r2SCAN predicts that a dilute As impurity in trigonal Co2AlSi2 (P-3m1) (remark: it replaces Si) has a solution energy E_sol at solute saturation of 1.79 eV and a volume change of 2.9 Å³ per solute atom. r2SCAN predicts that a dilute Co impurity in cubic Hf3Al3N (Fd-3m) (remark: it replaces Al) has a solution energy E_sol at solute saturation of -0.90 eV and a volume change of -6.6 Å³ per solute atom. r²SCAN+rVV10 predicts that a dilute Cr impurity in monoclinic Nb2PdS6 (C2/m) (remark: it replaces Pd) has a solution energy E_sol at solute saturation of 1.04 eV, a volume change of 0.4 Å³ per solute atom and a solute magnetic moment of 3.0 μB. r2SCAN gives a dilute Ta impurity in ε-Cu3Sn (Pmmn) (remark: it replaces Sn) a solution energy E_sol at solute saturation of 1.18 eV and a volume change of -3.4 Å³ per solute atom. r2SCAN predicts that a dilute Au impurity in orthorhombic Ru2Si (Pnma) (remark: it replaces Ru) has a solution energy E_sol at solute saturation of 1.01 eV and a volume change of 3.7 Å³ per solute atom. r2SCAN predicts that a dilute Mn impurity in cubic Ti3W (Fm-3m) (remark: it replaces W) has a solution energy E_sol at solute saturation of -0.53 eV, a volume change of 0.9 Å³ per solute atom and a solute magnetic moment of -3.6 μB. r2SCAN gives a dilute Al solute in Sc8C4N (R-3m) (remark: it replaces Sc) a solution energy E_sol at solute saturation of 1.08 eV and a volume change of -6.3 Å³ per solute atom. r2SCAN gives a dilute Y impurity in hexagonal NbSi2 (remark: it replaces Nb) a solution energy E_sol at solute saturation of 2.28 eV, a volume change of 11.7 Å³ per solute atom and an E_bind of the solute with its most strongly bound neighboring vacancy of 0.61 eV. r²SCAN+rVV10 predicts that a dilute Mo impurity in hexagonal Nb3Te4 (P63/m) (remark: it replaces Nb) has a solution energy E_sol at solute saturation of 0.28 eV and a volume change of -2.2 Å³ per solute atom. r²SCAN+rVV10 predicts that a dilute Rh impurity in tetragonal SnO (remark: it replaces Sn) has a solution energy E_sol at solute saturation of 4.24 eV and a volume change of -2.6 Å³ per solute atom. r2SCAN predicts that a dilute Ta impurity in orthorhombic LaRh3Si2 (Imma) (remark: it replaces Si) has a solution energy E_sol at solute saturation of 1.00 eV and a volume change of 9.0 Å³ per solute atom. r2SCAN predicts that a dilute Y solute in Ti2AlC MAX phase (P63/mmc) (remark: it replaces Al) has a solution energy E_sol at solute saturation of 1.02 eV and a volume change of 6.5 Å³ per solute atom.